At the r2SCAN+rVV10 level, La8Bi4SbTe3 [R-3m] shows a La-5d N(EF) per eV per La atom of 0.62, a La-4f N(EF) per eV per La atom of 0.11, a Bi-6s N(EF) per eV per Bi atom of 0.002, a Bi-6p N(EF) per eV per Bi atom of 0.092, a Sb-5s N(EF) per eV per Sb atom of 0.003 and a Sb-5p N(EF) per eV per Sb atom of 0.082.
According to DFT-r2SCAN, Ba6RhPtAu2 [R3] has a Ba-5d N(EF) per eV per Ba atom of 0.69, a Rh-4d N(EF) per eV per Rh atom of 0.20, a Pt-5d N(EF) per eV per Pt atom of 0.086 and an Au-5d N(EF) per eV per Au atom of 0.024.
At the r2SCAN+rVV10 level, Sr4Ni [Cmce] shows a Sr-4d N(EF) per eV per Sr atom of 0.56 and a Ni-3d N(EF) per eV per Ni atom of 0.098.
At the DFT-r2SCAN level, CaMgAgGa2 [I-4m2] shows a Ca-3d N(EF) per eV per Ca atom of 0.41, an Ag-4d N(EF) per eV per Ag atom of 0.079, a Ga-4s N(EF) per eV per Ga atom of 0.042 and a Ga-4p N(EF) per eV per Ga atom of 0.83.
According to DFT-r2SCAN, Sc6Ni18Ge11 [Immm] has a Sc-3d N(EF) per eV per Sc atom of 0.46, a Ni-3d N(EF) per eV per Ni atom of 0.47, a Ge-4s N(EF) per eV per Ge atom of 0.020 and a Ge-4p N(EF) per eV per Ge atom of 0.28.
At the r2SCAN+U level, Sr4CrRe2O12 [R-3m] shows a Sr-4d N(EF) per eV per Sr atom of 0.046, a Cr-3d N(EF) per eV per Cr atom of 0.17, a Re-5d N(EF) per eV per Re atom of 1.03 and an O-2p N(EF) per eV per O atom of 0.11.
According to DFT-r2SCAN, Mg3ZnGa2 [Cmmm] has a Zn-3d N(EF) per eV per Zn atom of 0.008, a Ga-4s N(EF) per eV per Ga atom of 0.076 and a Ga-4p N(EF) per eV per Ga atom of 0.47.
At the DFT-r2SCAN level, Sc3Pd2 [P4/mmm] shows a Sc-3d N(EF) per eV per Sc atom of 0.73 and a Pd-4d N(EF) per eV per Pd atom of 0.18.
According to DFT-r2SCAN, Mn2Ru [P63/mmc] has a Mn-3d N(EF) per eV per Mn atom of 0.59 and a Ru-4d N(EF) per eV per Ru atom of 0.98.
According to DFT-r2SCAN, Ca5MgGa6 [Immm] has a Ca-3d N(EF) per eV per Ca atom of 0.25, a Ga-4s N(EF) per eV per Ga atom of 0.043 and a Ga-4p N(EF) per eV per Ga atom of 0.34.
At the DFT-r2SCAN level, Mg2Rh9Zn [P4/mmm] shows a Rh-4d N(EF) per eV per Rh atom of 1.26 and a Zn-3d N(EF) per eV per Zn atom of 0.036.
At the DFT-r2SCAN level, HfZr3P4 [Pm-3m] shows a Hf-5d N(EF) per eV per Hf atom of 0.62, a Zr-4d N(EF) per eV per Zr atom of 0.75 and a P-3p N(EF) per eV per P atom of 0.11.
According to DFT-r2SCAN, WCrRhIr [Pmmm] has a W-5d N(EF) per eV per W atom of 0.48, a Cr-3d N(EF) per eV per Cr atom of 0.60, a Rh-4d N(EF) per eV per Rh atom of 0.31 and an Ir-5d N(EF) per eV per Ir atom of 0.28.
According to DFT-r2SCAN, Sr3Pt2Zn9 [Immm] has a Sr-4d N(EF) per eV per Sr atom of 0.59, a Pt-5d N(EF) per eV per Pt atom of 0.21 and a Zn-3d N(EF) per eV per Zn atom of 0.006.
According to DFT-r2SCAN, LaRuAl3 [P63/mmc] has a La-5d N(EF) per eV per La atom of 0.37, a La-4f N(EF) per eV per La atom of 0.049, a Ru-4d N(EF) per eV per Ru atom of 0.29 and an Al-3p N(EF) per eV per Al atom of 0.091.
At the DFT-r2SCAN level, Mg3Ir2In3 [P-62m] shows an Ir-5d N(EF) per eV per Ir atom of 0.45, an In-5s N(EF) per eV per In atom of 0.097 and an In-5p N(EF) per eV per In atom of 0.43.